DFT results

r2SCAN+rVV10 predicts that La6TeBr8 (R-3) has a calculated single-layer band gap of 0.00 eV.

PET-OMat-S (machine-learned potential) predicts that ordered YSe0.5S0.5 (#160) has an atomic volume of 22.8 Å3/atom.

DFT (r2SCAN) gives AlAuSr (#129) a formation energy per atom of -0.66 eV per atom.

r2SCAN and r2SCAN+rVV10 gives ordered AgIn0.5Al0.5Se2 (#82) a static k value of 9.6.